Simulation summary

Q: What does PBEsol+DMFT give for MoCrIr₆ (space group P4/mmm, tetragonal) (uniaxial [100] strain of -4.5%, laterally clamped)?
A: The electronic heat capacity coefficient γ is 33.832 mJ/(mol K²).

Task: estimate the PBEsol+DMFT result for NbW3S3Se5 (space group P3m1).
Answer: electronic heat capacity coefficient γ 7.84 mJ/(mol K²)

Q: What does PBEsol+DMFT give for W₂CrRuN₄ (space group P3m1, trigonal)?
A: The electronic heat capacity coefficient γ is 17.040 mJ/(mol K²).

Q: What does PBEsol+DMFT give for the (10-11) surface of Co5Te6 (space group R-3) (5.4 Å film)?
A: The electronic heat capacity coefficient γ is 32.41 mJ/(mol K²).

Task: estimate the PBEsol+DMFT result for PtRu2NiGe4 (space group Pm).
Answer: electronic heat capacity coefficient γ 3.720 mJ/(mol K²)

Task: estimate the PBEsol+DMFT result for Ni₁₀Si₂SeS₃ (space group Amm2, orthorhombic).
Answer: electronic heat capacity coefficient γ 25.63 mJ/(mol K²)

Task: estimate the PBEsol+DMFT result for Ni₂AgAl₅ (space group P2, monoclinic).
Answer: electronic heat capacity coefficient γ 6.544 mJ/(mol K²)

Q: What does PBEsol+DMFT give for BaRh₂GaAs (space group I4mm, tetragonal) ((100) in-plane biaxial strain of +0.5%)?
A: The electronic heat capacity coefficient γ is 3.500 mJ/(mol K²).

Task: estimate the PBEsol+DMFT result for RuGaO₃ (space group R3̄, rhombohedral).
Answer: electronic heat capacity coefficient γ 25.355 mJ/(mol K²)

Q: What does PBEsol+DMFT give for Pt₂Co₅Cu (space group Cmmm, orthorhombic)?
A: The electronic heat capacity coefficient γ is 106.08 mJ/(mol K²).

Task: estimate the PBEsol+DMFT result for a (100)-oriented surface of HfTi₂O (space group Cmmm, orthorhombic) (9.2 Å slab).
Answer: electronic heat capacity coefficient γ 10.300 mJ/(mol K²)

Q: What does PBEsol+DMFT give for a (110)-oriented surface of HfZrRuCo (space group F4̄3m, cubic) (6.7 Å slab)?
A: The electronic heat capacity coefficient γ is 9.800 mJ/(mol K²).

Task: estimate the PBEsol+DMFT result for Ti₃Fe₂Pd (space group P4/mmm, tetragonal).
Answer: electronic heat capacity coefficient γ 14.868 mJ/(mol K²)

Task: estimate the PBEsol+DMFT result for CoNi₂InSb (space group P3m1, trigonal).
Answer: electronic heat capacity coefficient γ 14.150 mJ/(mol K²)

Q: What does PBEsol+DMFT give for the (0001) surface of Ru3Co (space group P63/mmc) (4.2 Å film)?
A: The electronic heat capacity coefficient γ is 21.744 mJ/(mol K²).

Q: What does PBEsol+DMFT give for La₃CoC₄ (space group P1̄, triclinic)?
A: The electronic heat capacity coefficient γ is 3.568 mJ/(mol K²).

Q: What does PBEsol+DMFT give for WMoN₂ (space group P3m1, trigonal)?
A: The electronic heat capacity coefficient γ is 6.004 mJ/(mol K²).

Q: What does PBEsol+DMFT give for Pt₂CoAl₃ (space group P4/mmm, tetragonal)?
A: The electronic heat capacity coefficient γ is 9.756 mJ/(mol K²).

Q: What does PBEsol+DMFT give for ZrMoN₂ (space group P4/mmm, tetragonal)?
A: The electronic heat capacity coefficient γ is 8.224 mJ/(mol K²).

Q: What does PBEsol+DMFT give for a (100)-oriented surface of IrRh₂Zn (space group I4/mmm, tetragonal) (3.8 Å slab)?
A: The electronic heat capacity coefficient γ is 16.480 mJ/(mol K²).

Task: estimate the PBEsol+DMFT result for ZrTiTe₄ (space group P2/m, monoclinic) (-2% [001] uniaxial strain).
Answer: electronic heat capacity coefficient γ 5.562 mJ/(mol K²)

Task: estimate the PBEsol+DMFT result for Li2RhGa (space group F-43m) (-2.4% biaxial strain in the (001) plane).
Answer: electronic heat capacity coefficient γ 3.120 mJ/(mol K²)

Q: What does PBEsol+DMFT give for PtNi₂Cu₃ (space group P6̄m2, hexagonal)?
A: The electronic heat capacity coefficient γ is 20.382 mJ/(mol K²).

Task: estimate the PBEsol+DMFT result for YTiIr₂Al (space group I4̄m2, tetragonal).
Answer: electronic heat capacity coefficient γ 9.125 mJ/(mol K²)

Q: What does PBEsol+DMFT give for Mn3IrN (space group Pm-3m) (remark: not the ground state)?
A: The electronic heat capacity coefficient γ is 35.205 mJ/(mol K²).

Task: estimate the PBEsol+DMFT result for cubic calcium ruthenium trioxide (CaRuO3).
Answer: electronic heat capacity coefficient γ 37.525 mJ/(mol K²)
In the lab, CaRuO3 (Pnma) shows a Sommerfeld coefficient of 84 mJ/(mol K²) (polycrystal, specific heat).

Q: What does PBEsol+DMFT give for HfV₂SSe₅ (space group P3m1, trigonal)?
A: The electronic heat capacity coefficient γ is 40.131 mJ/(mol K²).

Task: estimate the PBEsol+DMFT result for ReRuFeAl (space group F4̄3m, cubic) (lattice parameters set to MnRuFeAl values).
Answer: electronic heat capacity coefficient γ 42.08 mJ/(mol K²)

Task: estimate the PBEsol+DMFT result for Co₄PtPd₄ (space group I4/mmm, tetragonal) (lattice parameters set to Co₄PtNi₄ values).
Answer: electronic heat capacity coefficient γ 132.03 mJ/(mol K²)

Task: estimate the PBEsol+DMFT result for Ca₂RuGa₃ (space group R3̄m, rhombohedral).
Answer: electronic heat capacity coefficient γ 8.814 mJ/(mol K²)

Q: What does PBEsol+DMFT give for Co₂Ni₂GeSi (space group P4mm, tetragonal)?
A: The electronic heat capacity coefficient γ is 25.998 mJ/(mol K²).

Task: estimate the PBEsol+DMFT result for a thin (010)-oriented layer of IrRhAl₄ (film thickness ~7 Å, plane indexed on the ordered lattice, Pt replacing the outermost Al atoms).
Answer: electronic heat capacity coefficient γ 12.180 mJ/(mol K²)